According to DFT-r2SCAN, hexagonal Sc6AlSn2 [P-62m] has a net spin moment μS from a spin-orbit calculation of 5.03 μB per formula unit.

According to DFT-r2SCAN, trigonal Ba6PdPt [P-31c] has a net spin moment μS from a spin-orbit calculation of 0.47 μB per formula unit.

At the DFT-r2SCAN level, orthorhombic Ni5Au [Cmmm] shows a net spin moment μS from a spin-orbit calculation of 3.65 μB per formula unit.

At the DFT-r2SCAN level, rhombohedral Fr2In(IO3)6 [R-3] shows a net spin moment μS from a spin-orbit calculation of 0.98 μB per formula unit.

According to DFT-r2SCAN, Y2Ti3Sn4 [Pnma] has a net spin moment μS from a spin-orbit calculation of 2.87 μB per formula unit.

At the DFT-r2SCAN level, orthorhombic Ti12PtSn3 [Pmmm] shows a net spin moment μS from a spin-orbit calculation of 0.75 μB per formula unit.

At the r2SCAN+U level, Cu3SnO4 [I-42m] shows a net spin moment μS from a spin-orbit calculation of 1.00 μB per formula unit.

According to r2SCAN+rVV10, Pt3AlO8 [R-3m] has a net spin moment μS from a spin-orbit calculation of 0.81 μB per formula unit.

According to DFT-r2SCAN, cubic RbK4Pu3O12 [Im-3m] has a net spin moment μS from a spin-orbit calculation of 2.75 μB per formula unit.

According to DFT-r2SCAN, triclinic PbCu4(AsO4)3 [P-1] has a net spin moment μS from a spin-orbit calculation of 1.99 μB per formula unit.

At the DFT-r2SCAN level, Pd14AuIn [Amm2] shows a net spin moment μS from a spin-orbit calculation of 2.82 μB per formula unit.

At the r2SCAN+rVV10 level, rhombohedral BaYbAsBr [R3m] shows a net spin moment μS from a spin-orbit calculation of 0.08 μB per formula unit.

At the r2SCAN+rVV10 level, orthorhombic Nb3SiTe6 [Pnma] shows a net spin moment μS from a spin-orbit calculation of 0.26 μB per formula unit.

According to DFT-r2SCAN, orthorhombic ScHf4In [Cmmm] has a net spin moment μS from a spin-orbit calculation of 0.43 μB per formula unit.

At the DFT-r2SCAN level, tetragonal MgTi2CrIr2Al2 [P-4m2] shows a net spin moment μS from a spin-orbit calculation of 1.00 μB per formula unit.

According to DFT-r2SCAN, orthorhombic CaYIr6B4 [Pmmm] has a net spin moment μS from a spin-orbit calculation of 0.11 μB per formula unit.